| formula | symmetry | case | method | remark | result |
|---|---|---|---|---|---|
| orthorhombic MgFeGeO₄ | Imma, no. 74 | - | r2SCAN+U | - | mean Bader charge (Mg) 1.76 e; mean Bader charge (Fe) 1.47 e; mean Bader charge (Ge) 2.44 e; mean Bader charge (O) -1.42 e |
| hexagonal V₂Cr₃Ge | P6₃/mmc, no. 194 | - | r²SCAN | - | wavelength (dip in reflectance) 580 nm; reflectance (dip in reflectance) 59 % |
| monoclinic SbTe₂Se₆(401̄) | C2/m, no. 12 | top layer Se, then Te, Se, Se and Sb | r2SCAN+rVV10 | - | surface energy 0.3 J/m² |
| orthorhombic Cu₂ZnSnS₂Te₂ | Fmm2, no. 42 | - | HSE | - | computed band gap 0.5 eV |
| Ru7Rh2Ni | P3m1 | - | MS-B86bl | - | computed band gap 0.0 eV |
| monoclinic BaMgP₂O₇ | P2₁/c, no. 14 | - | r²SCAN | - | electronic permittivity 2.61; ionic permittivity 4.73; refractive index 1.61; birefringence 0.020; reflectance below the gap 0.055; electronic polarisability 12.4 Å³ per formula unit |
| trigonal Sn₅Ge₇ | P3, no. 143 | substitutional gallium impurity at the tin site (next to 1 Ge and 3 Sn), 1 in 15 | optB88-vdW | - | density of states within about 0.4 eV of the Fermi level 0.141 states/eV per atom |
| trigonal K₂Zr(AsO₄)₂ | P3̄, no. 147 | - | r²SCAN | - | electron mass (in the ab plane) 1.4 m_e; electron mass (along c) 27 m_e |
| tetragonal Zr₃SiO₈ | I4̄2m, no. 121 | p-type conduction | r2SCAN with spin–orbit coupling | - | Seebeck coefficient at 600 K (doping 1e+18 per cm³) 821 μV/K; Seebeck coefficient at 600 K (doping 1e+19 per cm³) 622 μV/K; Seebeck coefficient at 600 K (doping 1e+20 per cm³) 425 μV/K; Seebeck coefficient at 600 K (doping 1e+21 per cm³) 231 μV/K |
| monoclinic BiCuS₂ | Pm, no. 6 | - | r²SCAN | - | elastic constant (C44) 15.6 GPa; elastic constant (C55) 27.8 GPa; elastic constant (C66) 4.9 GPa; elastic constant (C15) -13.0 GPa; elastic constant (C25) -9.9 GPa; elastic constant (C35) -2.1 GPa |
| rhombohedral YAgO₃ | R3̄c, no. 167 | - | GGA-PBEsol | without LO-TO splitting | highest zone-center phonon 588 cm⁻¹ |
| monoclinic Sr₈PtAu₂N | P2/m, no. 10 | - | r²SCAN | - | field gradient Vzz (N) -0.83 ×10²¹ V/m²; field gradient's asymmetry (N) 0.25; quadrupole coupling size (N) 0.411 MHz; highest NQR line (N) 0.334 MHz |